{"formula": "Li5PSe4F2", "sg": "Amm2", "xc": "r2SCAN", "minimum Li–F interatomic distance [Å]": 1.82, "minimum P–Se interatomic distance [Å]": 2.20}
{"formula": "Cl6MnNa3", "sg": "P21/c", "xc": "r2SCAN+U", "minimum Mn–Cl interatomic distance [Å]": 2.32, "minimum Na–Cl interatomic distance [Å]": 2.67}
{"formula": "Ce2NOSb", "sg": "I-4m2", "xc": "r2SCAN", "minimum Ce–N interatomic distance [Å]": 2.30, "minimum Ce–O interatomic distance [Å]": 2.30, "minimum Ce–Sb interatomic distance [Å]": 3.47}
{"formula": "GeNi6Sb", "sg": "P4/mmm", "xc": "r2SCAN", "minimum Ni–Ge interatomic distance [Å]": 2.49, "smallest nickel–nickel separation d_min [Å]": 2.49, "minimum Ni–Sb interatomic distance [Å]": 2.56}
{"formula": "BaMg3Pb2", "sg": "C2/m", "xc": "r2SCAN", "minimum Mg–Pb interatomic distance [Å]": 2.90, "minimum Ba–Pb interatomic distance [Å]": 3.66}
{"formula": "diopside (calcium magnesium disilicate)", "sg": "C2/c", "xc": "r2SCAN", "minimum Si–O interatomic distance [Å]": 1.59, "minimum Mg–O interatomic distance [Å]": 2.05, "minimum Ca–O interatomic distance [Å]": 2.34}
{"formula": "NaS4SiY", "sg": "P21/m", "xc": "r2SCAN", "minimum Si–S interatomic distance [Å]": 2.09, "minimum Y–S interatomic distance [Å]": 2.73, "minimum Na–S interatomic distance [Å]": 2.88}
{"formula": "C8H18O12U", "sg": "P-1", "xc": "r2SCAN+rVV10", "minimum H–O interatomic distance [Å]": 0.98, "minimum H–C interatomic distance [Å]": 1.09, "minimum C–O interatomic distance [Å]": 1.23, "minimum U–O interatomic distance [Å]": 1.77}
{"formula": "K4YNp3O12", "sg": "C2/m", "xc": "r2SCAN+U", "minimum Np–O interatomic distance [Å]": 1.99, "minimum Y–O interatomic distance [Å]": 2.26, "minimum K–O interatomic distance [Å]": 3.00}
{"formula": "titanous chloride", "sg": "P31", "xc": "r2SCAN+U+rVV10", "minimum Ti–Cl interatomic distance [Å]": 2.39}
{"formula": "CaP3Pd4", "sg": "P4/mmm", "xc": "r2SCAN", "smallest phosphorus–phosphorus separation d_min [Å]": 2.18, "minimum Pd–P interatomic distance [Å]": 2.44, "minimum Ca–P interatomic distance [Å]": 3.11}
{"formula": "CrNi2O24P6V3", "sg": "P1", "xc": "r2SCAN+U", "minimum P–O interatomic distance [Å]": 1.50, "minimum V–O interatomic distance [Å]": 1.85, "minimum Cr–O interatomic distance [Å]": 1.92, "minimum Ni–O interatomic distance [Å]": 2.10}
{"formula": "Ir6VW5", "sg": "Immm", "xc": "r2SCAN", "minimum W–Ir interatomic distance [Å]": 2.72, "minimum V–Ir interatomic distance [Å]": 2.74}
{"formula": "C12H15NO4", "sg": "P-1", "xc": "r2SCAN+rVV10", "minimum H–O interatomic distance [Å]": 1.00, "minimum C–H interatomic distance [Å]": 1.08, "minimum O–N interatomic distance [Å]": 1.23, "minimum C–O interatomic distance [Å]": 1.33, "smallest carbon–carbon separation d_min [Å]": 1.38}
{"formula": "Bi5Nb3O15", "sg": "Pnc2", "xc": "r2SCAN+rVV10", "minimum Nb–O interatomic distance [Å]": 1.77, "minimum Bi–O interatomic distance [Å]": 2.11}
{"formula": "CN2O2Tm2", "sg": "P-3m1", "xc": "r2SCAN", "minimum C–N interatomic distance [Å]": 1.23, "minimum Tm–O interatomic distance [Å]": 2.18}
{"formula": "Rb3K2AuSb2", "sg": "R-3m", "xc": "r2SCAN+rVV10", "minimum Au–Sb interatomic distance [Å]": 2.65, "minimum K–Sb interatomic distance [Å]": 3.55, "minimum Rb–Au interatomic distance [Å]": 3.58, "minimum Rb–K interatomic distance [Å]": 3.75}
{"formula": "CoF5Tl", "sg": "C2/c", "xc": "r2SCAN+U", "minimum Co–F interatomic distance [Å]": 2.00, "minimum Tl–F interatomic distance [Å]": 2.09}
{"formula": "La5InGa2", "sg": "I4/mcm", "xc": "r2SCAN", "smallest gallium–gallium separation d_min [Å]": 2.70, "minimum La–Ga interatomic distance [Å]": 3.26, "minimum La–In interatomic distance [Å]": 3.42}
{"formula": "TiV2P", "sg": "Cmcm", "xc": "r2SCAN", "minimum V–P interatomic distance [Å]": 2.36, "minimum Ti–P interatomic distance [Å]": 2.53}
{"formula": "Au4Ge", "sg": "P4/nbm", "xc": "r2SCAN", "minimum Au–Ge interatomic distance [Å]": 2.67}
{"formula": "InRb2ScTe4", "sg": "I-42m", "xc": "r2SCAN+rVV10", "minimum In–Te interatomic distance [Å]": 2.82, "minimum Sc–Te interatomic distance [Å]": 2.82, "smallest rubidium–rubidium separation d_min [Å]": 3.64}
{"formula": "B6Fe21Mo2", "sg": "Fm-3m", "xc": "r2SCAN", "minimum Fe–B interatomic distance [Å]": 2.11, "smallest iron–iron separation d_min [Å]": 2.35, "minimum Mo–Fe interatomic distance [Å]": 2.44}
{"formula": "CdCoGe2O6", "sg": "C2/c", "xc": "r2SCAN+U", "minimum Ge–O interatomic distance [Å]": 1.72, "minimum Co–O interatomic distance [Å]": 2.09, "minimum Cd–O interatomic distance [Å]": 2.23}
{"formula": "FNa5O16Pr4Si4", "sg": "I-4", "xc": "r2SCAN", "minimum Si–O interatomic distance [Å]": 1.62, "minimum Pr–O interatomic distance [Å]": 2.37, "minimum Na–O interatomic distance [Å]": 2.48, "minimum Pr–F interatomic distance [Å]": 2.63}
{"formula": "GaMg5Pd6", "sg": "Immm", "xc": "r2SCAN", "minimum Pd–Ga interatomic distance [Å]": 2.64, "minimum Mg–Pd interatomic distance [Å]": 2.69}
{"formula": "CuIr4Ti5", "sg": "P4/mmm", "xc": "r2SCAN", "minimum Ti–Cu interatomic distance [Å]": 2.66, "minimum Ti–Ir interatomic distance [Å]": 2.67}
{"formula": "Ba2CaSe4Sn", "sg": "P2/m", "xc": "r2SCAN+rVV10", "minimum Ca–Se interatomic distance [Å]": 3.03, "minimum Sn–Se interatomic distance [Å]": 3.07, "minimum Ba–Se interatomic distance [Å]": 3.23}
{"formula": "B2Fe5VZr2", "sg": "P4/mbm", "xc": "r2SCAN", "minimum Fe–B interatomic distance [Å]": 2.13, "minimum V–Fe interatomic distance [Å]": 2.52, "minimum Zr–B interatomic distance [Å]": 2.57}
{"formula": "RbH2Cl", "sg": "Pmmn", "xc": "r2SCAN+rVV10", "smallest hydrogen–hydrogen separation d_min [Å]": 0.75, "minimum H–Cl interatomic distance [Å]": 2.97, "minimum Rb–H interatomic distance [Å]": 3.18}
{"formula": "TaTi4Zn5", "sg": "P4/mmm", "xc": "r2SCAN", "minimum Ti–Zn interatomic distance [Å]": 2.77, "minimum Ta–Zn interatomic distance [Å]": 2.81}
{"formula": "CFeLi2NaO7P", "sg": "P21", "xc": "r2SCAN+U", "minimum C–O interatomic distance [Å]": 1.28, "minimum P–O interatomic distance [Å]": 1.52, "minimum Li–O interatomic distance [Å]": 1.89, "minimum Fe–O interatomic distance [Å]": 2.06, "minimum Na–O interatomic distance [Å]": 2.31}